| crystal | space group | functional | remark | result |
|---|---|---|---|---|
| K8Na7RuC16 | Pm | r²SCAN0 | - | unit cell volume 592.6 Å³; number of atoms in the cell 32 |
| Sb₈S₃ | R-3m | r²SCAN+rVV10 | - | cell volume V (hexagonal axes) 918.4 Å³; number of formula units Z 3 |
| LaNbO4 | P-4m2 | DFT-PBEsol | - | cell volume V 74.16 Å³; number of atoms in the cell 6; volume per atom 12.36 Å³ |
| NaDyS₂ (sodium dysprosium sulfide) | R-3m | DFT-PBEsol | - | conventional cell volume (hexagonal axes, 12 atoms) 263.9 Å³ |
| PtAu | P4/mmm | optB88-vdW | - | cell volume V 33.70 Å³; number of formula units Z 1; volume per atom 16.85 Å³ |
| Al₃AsSb₂ | Cc | DFT-r2SCAN | - | conventional cell volume 651.4 Å³; number of atoms in the cell 24 |
| In₄NAs₂Sb | I-4 | DFT-r2SCAN | - | volume of the unit cell (Z = 2) 416.4 Å³ |
| In₃Al₃As₂Sb₄ | P3m1 | SG4 | - | unit-cell volume 355.2 Å³; number of atoms in the cell 12; volume per atom 29.60 Å³ |
| K2CaH2I2 | P4/mmm | PBE+D3(BJ) | - | unit cell volume (Z = 1) 222.8 Å³ |
| L21 ScCu₂Al | - | DFT-r2SCAN | - | unit-cell volume 233.6 Å³; number of atoms in the cell 16 |
| Y2ZnSnN4 | Pm | DFT-PBEsol | - | unit cell volume 124.1 Å³; number of atoms in the cell 8 |
| Li2Cu2In8As3PS8 | Pm | DFT-r2SCAN | - | unit cell volume 571.1 Å³; number of atoms in the cell 24; volume per atom 23.79 Å³ |
| cubic NiO | - | DFT-PBE | doubtful | unit cell volume (8 atoms) 72.03 Å³ |
| ScAmSe₃ (scandium americium selenide) | Cmcm | DFT-r2SCAN | - | cell volume (20 atoms) 489.2 Å³ |
| Mg2Cu5Zn5 | Pmmm | DFT-r2SCAN | - | unit cell volume (Z = 1) 174.2 Å³; volume per atom 14.52 Å³ |
| La2CuSi | Amm2 | SevenNet-0 (machine-learned potential) | - | volume of the conventional unit cell (Z = 2) 206.8 Å³ |